Formula & Space group & Theory & Remark & Net moment per formula unit [μB] \\
\hline
monoclinic Re$_{5}$W$_{3}$Zr$_{4}$ & Pm & r2SCAN & - & 0.00 \\
rhombohedral YKTe$_{2}$ & R$\bar{3}$m & r2SCAN+rVV10 & - & 0.00 \\
rhombohedral SiBCP & R3m & PBE & - & 0.00 \\
orthorhombic MgCaSiS$_{4}$ & Pnma & r2SCAN & - & 0.00 \\
monoclinic CsTaAs$_{2}$O$_{8}$ & C2/m & r2SCAN & - & 0.00 \\
L21 GaMnNi$_{2}$ & - & B3LYP & - & 5.45 \\
tetragonal FeCoCaF$_{6}$ & P4$_{2}$nm & r2SCAN+U & - & 1.00 \\
orthorhombic Ni$_{2}$Hf$_{3}$Si$_{3}$ & Cmcm & LDA & - & 0.00 \\
orthorhombic NiFeO$_{5}$P & Pnma & r2SCAN & - & 0.00 \\
cubic Pt$_{3}$CeB & Pm$\bar{3}$m & PBEsol & - & 0.44 \\
tetragonal PtIrThSi$_{2}$ & P4/nmm & r2SCAN & - & 0.00 \\
Ti3V2O8 & P42/nnm & r2SCAN+U & - & 0.00 \\
tetragonal IrRb$_{2}$Cl$_{2}$Br$_{4}$ & I4/mmm & PBEsol & doubtful: the smearing may have much effect on the result; another spin order may be lower & 0.89 \\
rhombohedral Co$_{3}$Se$_{8}$ & R$\bar{3}$ & r2SCAN & - & 1.00 \\
RhAu & Fddd & HSE06 & another spin order may be lower & 1.22 \\
orthorhombic IrZrB & Pnma & PBE & - & 0.00 \\
Zr7N8 & Fm-3m & PBEsol & - & 0.00 \\
rhombohedral rhenium hexafluoride & R$\bar{3}$ & r2SCAN & another spin order may be lower & 1.00 \\
tetragonal PtPd$_{6}$Fe & P4/mmm & OFR2 & - & 5.22 \\
rhombohedral Ba$_{2}$AsCl & R$\bar{3}$m & r2SCAN+rVV10 & - & 0.00 \\
WC-type zirconium monosulfide & - & r2SCAN+rVV10 & - & 0.00 \\
tetragonal Hg$_{3}$Y$_{2}$Na$_{2}$ & P4/mmm & r2SCAN+rVV10 & - & 0.00 \\
ScMg2Co9 & R-3m & r2SCAN & - & 14.21 \\
rock-salt CsBr & Fm-3m & PBE & - & 0.00 \\
orthorhombic CoKF$_{4}$ & Cmcm & HSE06 & - & 0.00 \\
orthorhombic Al$_{5}$Ni$_{2}$Er & Immm & r2SCAN & 4f moments left out & 0.00 \\
cubic SnAgLa & F$\bar{4}$3m & r2SCAN & - & 0.00 \\
Am3O3S & R-3 & r2SCAN & - & 19.00 \\
tetragonal Ru$_{4}$MoGe$_{3}$ & I4/mmm & GAM & another spin order may be lower & 1.78 \\
monoclinic Co$_{4}$NiTe$_{10}$ & C2/m & PBEsol & - & 0.00 \\
hexagonal Zr$_{5}$Ge$_{3}$Si & P6$_{3}$/mcm & r2SCAN & - & 0.00 \\
orthorhombic Mo$_{2}$AlMnCoLi$_{3}$O$_{8}$ & C222 & r2SCAN+U & - & 0.00 \\